1. BaCaLa2Se4 (P2/m): r²SCAN+rVV10 elastic constant (C46) 21.3 GPa
2. Sr₅SnSi₂ (I4/mcm): r2SCAN meta-GGA elastic constant (C11) 64.3 GPa, elastic constant (C12) 20.3 GPa, elastic constant (C13) 20.2 GPa, elastic constant (C33) 51.3 GPa, elastic constant (C44) 26.9 GPa, elastic constant (C66) 34.2 GPa
3. Ag₃Zn₂Al (P4/mmm): r2SCAN meta-GGA elastic constant (C11) 120 GPa, elastic constant (C12) 107 GPa, elastic constant (C13) 104 GPa, elastic constant (C33) 121 GPa, elastic constant (C44) 67.0 GPa, elastic constant (C66) 70.3 GPa
4. BiMg2AlO6 (R3): r2SCAN meta-GGA elastic constant (C11) 316 GPa, elastic constant (C12) 115 GPa, elastic constant (C13) 98.0 GPa, elastic constant (C33) 294 GPa, elastic constant (C44) 97.9 GPa, elastic constant (C14) 6.3 GPa
5. Hf2CrB6 (P6/mmm): r2SCAN meta-GGA elastic constant (C11) 603 GPa, elastic constant (C12) 72.3 GPa, elastic constant (C13) 100 GPa, elastic constant (C33) 431 GPa, elastic constant (C44) 213 GPa
6. ScAg₂Zn₂ (Cm): r2SCAN meta-GGA elastic constant (C11) 165 GPa, elastic constant (C12) 79.9 GPa, elastic constant (C13) 42.6 GPa, elastic constant (C22) 166 GPa, elastic constant (C23) 42.5 GPa, elastic constant (C33) 211 GPa
7. CaZr4Ir5 (P4/mmm): r2SCAN meta-GGA (remark: elastically unstable) elastic constant (C11) 131 GPa, elastic constant (C12) 139 GPa, elastic constant (C13) 127 GPa, elastic constant (C33) 222 GPa, elastic constant (C44) 52.8 GPa, elastic constant (C66) 64.1 GPa
8. ordered Hf₀.₂₅Zr₀.₇₅P (P3m1): r2SCAN meta-GGA elastic constant (C11) 222 GPa, elastic constant (C12) 96.1 GPa, elastic constant (C13) 101 GPa, elastic constant (C33) 265 GPa, elastic constant (C44) 128 GPa, elastic constant (C14) 0.1 GPa
9. Sr₂InF₇ (P2₁/c): r2SCAN meta-GGA elastic constant (C44) 37.7 GPa, elastic constant (C55) 43.2 GPa, elastic constant (C66) 41.8 GPa, elastic constant (C15) -1.2 GPa, elastic constant (C25) -1.5 GPa, elastic constant (C35) 2.1 GPa
10. BaAu₄Sn₁₂ (Im3̄): r2SCAN meta-GGA elastic constant (C11) 112 GPa, elastic constant (C12) 44.6 GPa, elastic constant (C44) 23.6 GPa
11. La₂NiRh₄Sb₃ (P4̄m2): r2SCAN meta-GGA elastic constant (C11) 171 GPa, elastic constant (C12) 79.8 GPa, elastic constant (C13) 118 GPa, elastic constant (C33) 185 GPa, elastic constant (C44) 45.3 GPa, elastic constant (C66) 27.0 GPa
12. C14H23NOSi (P-1): r²SCAN+rVV10 elastic constant (C24) -1.5 GPa, elastic constant (C25) -0.3 GPa, elastic constant (C26) -1.2 GPa, elastic constant (C34) -0.5 GPa, elastic constant (C35) 3.1 GPa, elastic constant (C36) 2.0 GPa
13. fergusonite TbNbO₄: r2SCAN meta-GGA elastic constant (C11) 234 GPa, elastic constant (C12) 76.1 GPa, elastic constant (C13) 154 GPa, elastic constant (C22) 234 GPa, elastic constant (C23) 95.8 GPa, elastic constant (C33) 283 GPa
14. ordered Zr₂In₀.₅Al₀.₅ (C2/m): r2SCAN meta-GGA elastic constant (C44) 67.8 GPa, elastic constant (C55) 59.7 GPa, elastic constant (C66) 57.0 GPa, elastic constant (C15) -33.0 GPa, elastic constant (C25) -6.4 GPa, elastic constant (C35) 28.9 GPa
15. LiCaMgSiN₃ (C2/m): r2SCAN meta-GGA elastic constant (C11) 225 GPa, elastic constant (C12) 68.6 GPa, elastic constant (C13) 53.6 GPa, elastic constant (C22) 187 GPa, elastic constant (C23) 48.5 GPa, elastic constant (C33) 248 GPa
16. Ga4SnS7 (Pc): r2SCAN meta-GGA elastic constant (C44) 19.7 GPa, elastic constant (C55) 12.9 GPa, elastic constant (C66) 16.4 GPa, elastic constant (C15) -0.1 GPa, elastic constant (C25) -1.0 GPa, elastic constant (C35) -5.3 GPa
17. Cr(N₂H₅)₂(SO₄)₂ (P1̄): r²SCAN+rVV10 elastic constant (C45) 0.1 GPa, elastic constant (C46) 2.3 GPa, elastic constant (C56) 4.3 GPa
18. MoPt2-type WPt₂: r2SCAN meta-GGA elastic constant (C44) 201 GPa, elastic constant (C55) 98.9 GPa, elastic constant (C66) 179 GPa
19. CaMgAu₆ (Pmm2): r2SCAN meta-GGA elastic constant (C44) 31.8 GPa, elastic constant (C55) 21.4 GPa, elastic constant (C66) 23.0 GPa
20. LiAlMo₂O₈ (P1̄): r2SCAN meta-GGA elastic constant (C44) 33.7 GPa, elastic constant (C55) 48.0 GPa, elastic constant (C66) 40.7 GPa, elastic constant (C14) 9.1 GPa, elastic constant (C15) 4.5 GPa, elastic constant (C16) -8.5 GPa
21. KNa₂ (P6₃/mmc): r2SCAN meta-GGA elastic constant (C11) 8.8 GPa, elastic constant (C12) 4.3 GPa, elastic constant (C13) 3.9 GPa, elastic constant (C33) 9.3 GPa, elastic constant (C44) 1.9 GPa
22. SrPdS₂ (Cmcm): r2SCAN meta-GGA (remark: elastically unstable) elastic constant (C44) 19.9 GPa, elastic constant (C55) -8.8 GPa, elastic constant (C66) 27.7 GPa
23. Sc₃TeSe₂ (Immm): r2SCAN meta-GGA elastic constant (C44) 24.2 GPa, elastic constant (C55) 79.0 GPa, elastic constant (C66) 23.3 GPa
24. SrTi(AsO₄)₂ (C2/m): r2SCAN meta-GGA elastic constant (C11) 92.0 GPa, elastic constant (C12) 49.9 GPa, elastic constant (C13) 24.5 GPa, elastic constant (C22) 207 GPa, elastic constant (C23) 50.6 GPa, elastic constant (C33) 108 GPa